- monoclinic SrInO₂(NO₂) (P2₁/c, No. 14): r2SCAN volume of the conventional unit cell 775.0 Å³, number of formula units Z 8
- tetragonal Y₄Ga₂O (I4/mmm, No. 139): LDA volume of the conventional unit cell 302.6 Å³, number of atoms in the cell 14
- wurtzite ZnS (P63mc): r2SCAN volume of the conventional unit cell 78.27 Å³, number of formula units Z 2, volume per atom 19.57 Å³
- Mn2Ni3Au3 (Pmmm): SOGGA11 volume of the conventional unit cell (Z = 1) 116.4 Å³
- cubic ordered Hf₀.₇₅Ti₀.₂₅O₂ (P4̄3m, No. 215): CHGNet 0.3.0 (machine-learned potential) volume of the conventional unit cell (12 atoms) 130.7 Å³
- tetragonal Pb₃SnTe₄ (P4/mmm, No. 123): PET-OMAD-S (machine-learned potential) volume of the conventional unit cell 263.0 Å³, number of formula units Z 1
- monoclinic ZrTiTe₄ (P2/m, No. 10): vdW-DF3-opt2 volume of the conventional unit cell 167.5 Å³, number of formula units Z 1
- cubic HfAu₂Zn (Fm3̄m, No. 225): r2SCAN volume of the conventional unit cell 279.5 Å³, number of atoms in the cell 16
- monoclinic WMoP₃Sb (Cm, No. 8): PBEsol volume of the conventional unit cell 192.5 Å³, number of atoms in the cell 12, volume per atom 16.04 Å³
- tetragonal K₂TaO₃F (I4mm, No. 107): r²SCAN+rVV10 volume of the conventional unit cell 210.7 Å³, number of atoms in the cell 14
- V4CrRu (P4/mmm): r2SCAN volume of the conventional unit cell 77.19 Å³, number of formula units Z 1
- orthorhombic Rb₈K₄As₃P (Imm2, No. 44): MACE-MPA-0 (machine-learned potential) volume of the conventional unit cell 1308 Å³, number of atoms in the cell 32